DFT results

According to PBE+D3(BJ), a free-standing 2D crystal of Ga$_{2}$TeSe (bilayer, 0° twist, Te atop Ga) has an interlayer binding energy of the bilayer of 0.297 J m⁻².
According to LDA, a free-standing 2D crystal of NiClBr (bilayer, 0° twist, Cl atop Ni) (remark: doubtful) has an interlayer binding energy of the bilayer of 0.175 J m⁻².
At the MACE-MPA-0+D3(BJ) (machine-learned potential) level, a free-standing 2D crystal of GaInSeTe (2L, θ = 180°, Te atop Se) shows an interlayer binding energy of the bilayer of 0.187 J m⁻².
According to PET-MAD-S 1.6+D3(BJ) (machine-learned potential), a sheet of WS2 (two layers, turned 180°, S over a hollow) has an interlayer binding energy of the bilayer of 0.489 J m⁻².
At the MACE-MPA-0+D3(BJ) (machine-learned potential) level, a sheet of ZrS2 (two layers, turned 180°, S over S) shows an interlayer binding energy of the bilayer of 0.297 J m⁻².
At the LDA level, a free-standing 2D crystal of C (parallel-stacked bilayer, C on top of C) shows an interlayer binding energy of the bilayer of 0.392 J m⁻².
At the MACE-MPA-0+D3(BJ) (machine-learned potential) level, a sheet of InGaSSe (two layers, turned 180°, Se over S) shows an interlayer binding energy of the bilayer of 0.194 J m⁻².
At the PBE+D3(BJ) level, a free-standing 2D crystal of SnO$_{2}$ (bilayer, one layer rotated by 180°, O directly above O) shows an interlayer binding energy of the bilayer of 0.190 J m⁻².
According to MACE-MPA-0+D3(BJ) (machine-learned potential), a free-standing 2D crystal of SnS$_{2}$ (bilayer, one layer rotated by 180°, S directly above S) has an interlayer binding energy of the bilayer of 0.207 J m⁻².
According to rev-vdW-DF2, a free-standing 2D crystal of TlLuPI (bilayer, 0° twist, Tl atop Lu) has an interlayer binding energy of the bilayer of 0.220 J m⁻².
According to LDA, a free-standing 2D crystal of Bi$_{2}$Se$_{2}$Te (bilayer, 0° twist, Se atop Bi) has an interlayer binding energy of the bilayer of 0.236 J m⁻².
According to PBE+D3(BJ), a sheet of Sb2Se2Te (two layers, parallel, Se over Se) has an interlayer binding energy of the bilayer of 0.227 J m⁻².
At the rev-vdW-DF2 level, a free-standing 2D crystal of MoTe$_{2}$ (2L, θ = 180°, Te atop Mo) (remark: doubtful: two programs disagree under rev-vdW-DF2) shows an interlayer binding energy of the bilayer of 0.336 J m⁻².
At the PBE+D3 level, a free-standing 2D crystal of Zn$_{2}$PI (parallel-stacked bilayer, I on top of I) shows an interlayer binding energy of the bilayer of 0.294 J m⁻².
According to PBE+rVV10L, a free-standing 2D crystal of InS (bilayer, one layer rotated by 180°, S directly above S) has an interlayer binding energy of the bilayer of 0.128 J m⁻².
At the PBE+D3(BJ) level, a free-standing 2D crystal of GaInSe$_{2}$ (bilayer, one layer rotated by 180°, Se directly above Se) shows an interlayer binding energy of the bilayer of 0.194 J m⁻².
According to PBE+D3(BJ), a free-standing 2D crystal of WSeTe (bilayer, 0° twist, Te atop Se) has an interlayer binding energy of the bilayer of 0.382 J m⁻².
At the PBE+D3(BJ) level, a sheet of CdCl2 (two layers, parallel, Cl over Cd) shows an interlayer binding energy of the bilayer of 0.181 J m⁻².
At the LDA level, a sheet of SnZnSe2 (two layers, parallel, Se over a hollow) shows an interlayer binding energy of the bilayer of 0.259 J m⁻².
At the HSE03 level, a free-standing 2D crystal of GeBi$_{2}$SeTe$_{3}$ (bilayer, 0° twist, Se atop Te) (remark: doubtful: it includes the strain energy of another functional's geometry) shows an interlayer binding energy of the bilayer of -0.030 J m⁻².
At the PET-OMat-S+D3(BJ) (machine-learned potential) level, a free-standing 2D crystal of MoS$_{2}$ (2L, θ = 180°, S atop Mo) shows an interlayer binding energy of the bilayer of 0.462 J m⁻².